Within mBEEF, CdO in Fm-3m (-2.25% biaxial strain in the (110) plane, other dimensions held) is found to have a strain energy of 13.35 meV per atom and a mean in-plane normal stress in the tension-positive convention of -7.699 GPa.

Conduction-band electrons in Ca3SiO in Imma was studied in r²SCAN+SOC (remark: The undoped crystal's own electrons and holes change the coefficient by 10 μV/K or more up to 10¹⁸ per cm³ at 600 K and up to 10¹⁹ at 900 K, and the second set's often at heavier doping and lower temperature too. Those values, of which some even have their sign reversed, hang on the gap, and on giving electrons and holes the same relaxation time. r2SCAN usually makes a gap too narrow. HSE06 gives these bands a gap of 0.58 eV), where its 300 K Seebeck coefficient when doped to 1e+18 carriers per cubic centimeter equals -343 μV/K, its 300 K Seebeck coefficient when doped to 1e+19 carriers per cubic centimeter equals -164 μV/K and its 300 K Seebeck coefficient when doped to 1e+20 carriers per cubic centimeter equals -57 μV/K.

ReB2 in R-3m ((10-10) biaxial strain, ε = -1.6%) was studied in PET-OMAD-S (machine-learned potential), where its lowest ω_opt(Γ) (< 0 if imaginary) equals 91.79 cm⁻¹.

Within r2SCAN, perovskite CaHfS3 is found to have a Ca-site Vzz of -1.88 ×10²¹ V/m², an asymmetry parameter of the electric field gradient at Ca of 0.59, an absolute value of eQV_zz/h at the calcium nucleus of 1.85 MHz, a position of the highest-frequency peak in the calcium NQR spectrum of 0.382 MHz, a Hf-site Vzz of 4.32 ×10²¹ V/m² and an asymmetry parameter of the electric field gradient at Hf of 0.69.

Within HSE06+D3(BJ), ordered Ga0.5Al0.5Te0.125Se0.875 in P3m1 ((0001) biaxial strain, ε = -0.75%) is found to have a calculated band gap Eg of 1.2 eV.

Within r2SCAN, ordered Mg0.5Zn0.5S0.5Se0.5 in R3m ((10-10) biaxial strain, ε = +3%) is found to have a lowest ω_opt(Γ) (< 0 if imaginary) of 41.84 cm⁻¹, an orientationally averaged electronic relative permittivity εr,∞ of 4.939 and a long-wavelength refractive index n∞ averaged over polarisation directions of 2.223.

Sc4Pd2AuZn in R-3m was studied in r2SCAN, where its N(EF) with SOC equals 0.65 per eV per atom.

Within r2SCAN, Ba2SrF6 in Immm is found to have a B/G of 2.34, a longitudinal elastic wave velocity (vl) of 4.64 km/s, a shear wave velocity of 2.42 km/s, an average sound velocity of 2.71 km/s, a Debye temp. of 304 K and a κph,min of 0.75 W/mK.

Within HSE06, KNa2P in Fm-3m is found to have a lowest ω_opt(Γ) (< 0 if imaginary) of 130.5 cm⁻¹.

ZnSbP in R3m was studied in HSE06, where its volume equals 20 Å³/atom.

CaFe2Si2 in I4/mmm (ε_[100] = -2%, uniaxial) was studied in PBEsol, where its DOS within ~0.2 eV of EF equals 0.813 states/eV per atom, its degree of spin polarisation around EF equals -45.94 %, its highest spin moment of any atom equals 0.807 μB, its strain energy equals 2.990 meV per atom and its σ (uniaxial, tension positive) equals -2.980 GPa.

the (010) BaHf2O5 surface in C2/m (BaHf2O5 termination above BaHf2O5, from the bulk band edges) was studied in HSE06, where its surface electron affinity equals 0.7 eV.